Crystal	Space group	Theory	Remark	Calculated onset above band gap [eV]	Onset of direct absorption at 10 per μm [eV]	Direct absorption at 589 nm [per μm]	Efficiency of an ideal solar cell 0.5 μm thick by direct absorption [%]
Bi2LiNa3O6	C2/m	r²SCAN shifted to the HSE06 gap	-	0.04	0.92	0.077	18.6
MoUO5	Pcca	r²SCAN+U shifted to the HSE06 gap	-	0.13	2.31	0.00	18.0
PaNiSrS3	Cmcm	r²SCAN shifted to the HSE06 gap	-	0.04	0.97	31	21.0
Ca6Bi3P	C2/m	r²SCAN shifted to the HSE06 gap + SOC	-	0.16	1.62	28	25.6
Hg2PbS2I2	P4/mbm	r²SCAN shifted to the HSE06 gap + SOC	-	0.32	2.68	0.39	16.3
ScY3S6	P21/m	r²SCAN shifted to the HSE06 gap	-	0.61	3.45	0.082	11.3
Ga2Te2S	Cc	r²SCAN+rVV10 shifted to the HSE06 gap	-	0.11	2.00	12	28.9
YErNa2Se4	P2/m	r²SCAN+rVV10 shifted to the HSE06 gap	4f levels left out	0.98	3.71	0.00	0.6